Calculations on Ba₄SrAu₂O₈ (I4/mmm) with r2SCAN yield an α_e of 3.33, a polaronic binding energy of a conduction electron of 118 meV, a polaron effective mass m*_p (electron) of 1.5 m₀, a valence-band Fröhlich constant of 5.33, a hole polaron stabilization energy of 196 meV and an effective longitudinal optical phonon frequency of 34 meV. With r2SCAN+rVV10, we obtain for Mg₃BN₃ (10-10) on top of tetragonal HfO₂ (100) a work of separation of 2.02 J m⁻², a shortest nearest-neighbour distance across the interface of 1.98 Å and an interface dipole potential step ΔV of -0.549 eV. Calculations on BaCa₂ZnS₄ (Cmcm) with r2SCAN + spin-orbit coupling yield a spin splitting of the valence band of 0.00 meV, a VB spin-splitting coefficient α of 0.00 eV Å, a spin splitting of the conduction band of 0.00 meV and a linear spin-splitting coefficient of the conduction band of 0.00 eV Å. With r2SCAN+rVV10, we obtain for KLa₄Te₅ (Immm) an unscreened Drude plasma energy of 3.14 eV, a lowest unscreened intraband plasma energy over electric-field directions of 2.01 eV, an energy of the lowest-lying plasmon of 12.93 eV, a solar-weighted absorptance of an optically thick sample of 66 %, a visible transmittance T_vis at a film thickness of 10 nm of 77 % and a spectral width of the indefinite-permittivity range of 0.08 eV. With r2SCAN, we obtain for Sr₃Cu₂O₆ (I4/mmm) a shear modulus μ of 61.1 GPa, a Young's modulus of elasticity of 156 GPa, a Poisson's ratio ν of 0.28, a mass per unit volume of 5.50 g/cm³, a bulk modulus of elasticity of 117 GPa and a universal anisotropy factor A_U of 0.26. With r2SCAN, we obtain for MgGaF₅ (P2₁2₁2₁) a V_zz(Mg) of -0.49 ×10²¹ V/m², a η_Q(Mg) of 0.17, a Mg quadrupolar coupling constant C_Q (absolute value) of 2.35 MHz, a frequency of the uppermost Mg NQR line of 0.701 MHz, a V_zz(Ga) of -3.20 ×10²¹ V/m² and a η_Q(Ga) of 0.95. Calculations on ordered Hf₀.₅Zr₀.₅B₂ (Immm) with PBEsol (remark: without LO-TO splitting) yield a highest-frequency Γ mode without LO–TO splitting of 802 1/cm. Calculations on FeNiGa (P3m1) with r2SCAN yield a distance between the nearest iron and gallium atoms of 2.45 Å, a distance between the nearest nickel and gallium atoms of 2.45 Å and a nearest-neighbour spacing d(Fe–Fe) of 2.48 Å. With HSE06 with spin-orbit coupling where it matters, averaged at 300 K, over all directions, we obtain for InSiS3 (P-31m) an average hole effective mass (HSE06) of 1.22 m₀. With r2SCAN, we obtain for the (001) surface of PbZrO3 (I4/mcm) (ending in ZrO2 over PbO, from the bulk band edges) a surface electron affinity (EA) of 2.35 eV. With HSEsol, we obtain for ordered CdS₀.₅Se₀.₅ (R3m) (under biaxial strain of +3% in the (0001) plane) a calculated minimum direct energy gap of 1.417 eV. Calculations on Na2NiMn2O6 (C2/m) with r2SCAN+U yield a distance between the nearest manganese and oxygen atoms of 1.91 Å, a distance between the nearest nickel and oxygen atoms of 2.03 Å and a distance between the nearest sodium and oxygen atoms of 2.34 Å.